compound	symmetry	system	theory	remark	result	observed
Nb2Mg2O7	No. 12	-	r2SCAN with spin–orbit coupling	-	valence-band spin-splitting energy 0.00 meV; coefficient α of the SOC-induced valence-band spin splitting 0.00 eV Å; energy separation of the spin-split conduction bands 0.00 meV; k-linear conduction-band spin-splitting coefficient 0.00 eV Å	-
CuYSrSi3	No. 69	-	r²SCAN	-	reflection dip wavelength λ_dip 450 nm; reflectivity at the bottom of the spectral dip 40 %	-
Mg3Pt2Ga3	Cmcm	-	r²SCAN	-	⟨q_Bader⟩(Mg) 1.59 e; ⟨q_Bader⟩(Pt) -2.07 e; ⟨q_Bader⟩(Ga) -0.21 e	-
ScPtPdIn	F-43m	-2.4% biaxial strain in the (111) plane	GGA-PBEsol	-	lowest optical phonon frequency at Γ (imaginary shown as negative) 78.98 cm-1	-
Ba3P6O6N8	No. 147	T = 300 K	r²SCAN	-	median mean free path Λ of thermal energy carriers 22 nm; κ-weighted median phonon speed 2.7 km s⁻¹; median lifetime of the phonons responsible for heat conduction 9.6 ps	-
Pm-3m NiAl(110) on Fdd2 Au2O3(110)	-	-	r2SCAN+rVV10	this method failed a lab check: work of separation	W_sep 5.16 J m⁻²	-
In3AgP2Se2	No. 115	-	HSE06 with spin–orbit coupling	-	intrinsic a-axis conductivity per unit relaxation time (σ_a/τ) at T = 600 K 0.00056 ×10¹⁸ per Ω m s; intrinsic a-axis conductivity per unit relaxation time (σ_a/τ) at T = 900 K 0.022 ×10¹⁸ per Ω m s; intrinsic c-axis conductivity per unit relaxation time (σ_c/τ) at T = 600 K 0.00047 ×10¹⁸ per Ω m s; intrinsic c-axis conductivity per unit relaxation time (σ_c/τ) at T = 900 K 0.018 ×10¹⁸ per Ω m s	-
InCsBr3	No. 148	-	TASK	-	m_h* (harmonic average over directions) 0.592 m₀	-
K2Ge(PO4)2	P-3	(0001) surface	r2SCAN+rVV10	-	surface IE (semilocal DFT) 5.24 eV; surface electron affinity at the semilocal level 0.02 eV	-
Ca3AlN	Pm-3m	on the lattice of Ca3GaN	SevenNet-l3i5 (machine-learned potential)	-	lowest optical phonon frequency at Γ (imaginary shown as negative) 134.5 cm-1	-
Ga7Ir4Ca3	No. 12	-	r²SCAN	-	density of states at the Fermi level 0.39 per eV per atom	-
Ta2Fe3Al	P63/mmc	-	r²SCAN	-	average volume per atom 14 Å3/atom	-
MoHf3B4	No. 6	-	r²SCAN	-	density of states at the Fermi level 0.34 per eV per atom	-
CaTi2Ir2	I4/mmm	-	r2SCAN+SOC	-	heat of formation -0.8 eV per atom	-
Ag2Ga2Te3Se	C2	-	r2SCAN+rVV10	-	average on-site force constant of Ag 52 N/m; average on-site force constant of Ga 130 N/m; average on-site force constant of Te 122 N/m; average on-site force constant of Se 123 N/m	-
SrPtAuGa2	P4/nmm	-	r²SCAN	-	heat of formation -0.8 eV per atom	-
GaK3F6	No. 148	-	HSE	-	computed direct band gap 8.55 eV; computed SOC-corrected band gap 8.45 eV	-
HfO2 glass	-	S atom occupying an O site (S_O), arithmetic mean over sites	HSE	this method failed its lab check; a learned potential made the glass	(2+/+) double donor level above the valence band 3.00 eV; (2+/+) double donor level below the conduction band 2.62 eV; (+/0) donor level above the valence band 1.57 eV; (+/0) donor level below the conduction band 4.05 eV; (0/-) acceptor level above the valence band 4.86 eV; (0/-) acceptor level below the conduction band 0.75 eV	-
ZrTe5(021) (Cmcm) deposited on Li2AgSb(110) (F-43m)	-	-	r2SCAN+rVV10	-	shortest interatomic distance across the interface 2.68 Å; interface dipole (ID) 1.14 eV	-
AgAlSe2(110) (I-42d) deposited on AgGaSe2(110) (I-42d), fit 3	-	-	r2SCAN+rVV10 with dielectric-dependent hybrid r2SCAN band edges	this method missed its lab check	E_v(film) - E_v(substrate) -0.43 eV; E_c(film) - E_c(substrate) 0.74 eV	-
2H-WS2	No. 194	-	r2SCAN+rVV10	-	frequency-pressure slope of the highest phonon mode 4.1 cm-1/GPa; mode Grüneisen parameter of the highest-frequency phonon 0.33; minimum Grüneisen coefficient of vibrational modes with wavenumbers of at least 50 cm-1 0.13; elastic bulk modulus 35 GPa	bulk modulus 61 GPa
LiSi3BO8	No. 81	-	r²SCAN	-	average volume per atom 11 Å3/atom	-
Cs3VO4	Pmmn	(110) surface	r²SCAN	-	surface energy per unit area 0.2 J m⁻²	-
AlGaNP	No. 160	-	GGA-PBEsol	-	C33 259.3 GPa; C44 50.89 GPa; ν (Hill average) 0.293; theoretical Vickers hardness (H_v, empirical model) 8.325 GPa; longitudinal sound speed in the polycrystalline material 6.984 km s⁻¹; polycrystalline transverse sound velocity 3.782 km s⁻¹	-